Calculated properties

According to r2SCAN with spin–orbit coupling, free holes in Cs₂YbCl₄ (I4/mmm) (remark: The undoped crystal's own electrons and holes change the coefficient by 10 μV/K or more up to 10¹⁹ per cm³ at 300 K, up to 10²¹ at 600 K and up to 10²¹ at 900 K, and the second set's often at heavier doping and lower temperature too. Those values, of which some even have their sign reversed, hang on the gap, and on giving electrons and holes the same relaxation time. r2SCAN usually makes a gap too narrow; The holes are so heavy that they may hop rather than move in bands, which the calculation assumes) has a (PF/τ)_max (300 K) of 3.2 ×10¹⁰ W/(m K² s) and a (PF/τ)_max (600 K) of 1.3 ×10¹⁰ W/(m K² s). According to r2SCAN with spin–orbit coupling, electron carriers in chalcopyrite ZnSnAs₂ (remark: The undoped crystal's own electrons and holes change the coefficient by 10 μV/K or more up to 10¹⁸ per cm³ at 900 K, and the second set's often at heavier doping and lower temperature too. Those values hang on the gap, and on giving electrons and holes the same relaxation time. r2SCAN usually makes a gap too narrow. HSE06 gives these bands a gap of 0.71 eV) has a peak thermoelectric power factor per relaxation time at 300 K for a thermopower magnitude of 100 μV/K or more of 0.59 ×10¹⁰ W/(m K² s). According to HSE06 with spin–orbit coupling, electron carriers in Pb₄Zr₃TiO₁₂ (I4mm) has a (PF/τ)_max (300 K) of 2.4 ×10¹⁰ W/(m K² s), a (PF/τ)_max (600 K) of 6.8 ×10¹⁰ W/(m K² s) and a (PF/τ)_max (900 K) of 13 ×10¹⁰ W/(m K² s). According to HSE06 with spin–orbit coupling, holes in Ag3InGa2Se6 (I-4) has a (PF/τ)_max (300 K) of 4.8 ×10¹⁰ W/(m K² s), a (PF/τ)_max (600 K) of 14 ×10¹⁰ W/(m K² s) and a (PF/τ)_max (900 K) of 21 ×10¹⁰ W/(m K² s).